First-principles data

Task: estimate the DFT-r2SCAN result for TaNbRu2Cu4 in Pmm2 (+2% uniaxial strain along [001]).
Answer: DOS near E$_{F}$ (about ±0.2 eV) 0.665 states/eV per atom, energy difference ΔE with respect to the unstrained lattice 2.112 meV atom⁻¹ and uniaxial stress (+ tensile, − compressive) 2.321 GPa

Q: What does vdW-DF-C09 give for CaMgYWO$_{6}$ in Cm?
A: The DOS near E$_{F}$ (about ±0.2 eV) is 0.500 states/eV per atom.

Q: What does DFT-HSE06 give for Sn$_{2}$GePb in P$\bar{6}$m2 (+1.6% biaxial strain in the (10-10) plane)?
A: The DOS near E$_{F}$ (about ±0.2 eV) is 0.101 states/eV per atom.

Q: What does DFT-r2SCAN give for a (11-20) film of CuFeSb (about 8 Å thick, with Pd for the outermost Cu)?
A: The DOS near E$_{F}$ (about ±0.2 eV) is 0.565 states/eV per atom, the spin polarisation near the Fermi level is -14.64 % and the max. atomic spin moment m$_{s}$ is 3.215 μB.

Task: estimate the DFT-r2SCAN result for a Sc$_{6}$PdSi$_{2}$(10$\bar{1}$0) slab in P$\bar{6}$2m (12.6 Å film).
Answer: DOS near E$_{F}$ (about ±0.2 eV) 1.257 states/eV per atom

Q: What does DFT (LDA) give for Sc$_{2}$SbTe in R$\bar{3}$m?
A: The DOS near E$_{F}$ (about ±0.2 eV) is 0.504 states/eV per atom, the avg. Fermi velocity v$_{F}$ is 5.003 10⁵ m/s, the modulus of rigidity (Hill average) is 41.51 GPa, the Hill-averaged Young's modulus is 105.0 GPa, the second-order elastic constant C$_{11}$ is 127.9 GPa and the second-order elastic constant C$_{12}$ is 40.16 GPa.

Task: estimate the DFT-PBEsol result for AgSc2In in P4/mmm (on the lattice of MgSc2In).
Answer: DOS near E$_{F}$ (about ±0.2 eV) 1.169 states/eV per atom and avg. Fermi velocity v$_{F}$ 2.964 10⁵ m/s

Task: estimate the PBEsol+SOC result for CoIr$_{3}$ in I4/mmm.
Answer: DOS near E$_{F}$ (about ±0.2 eV) 1.225 states/eV per atom, max. atomic spin moment m$_{s}$ 0.816 μB and maximum absolute m$_{orb}$ over all atomic sites 0.011 μB